Computed values

According to r²SCAN, ScRe2 on Si(001) has an interface energy of 0.16 J/m².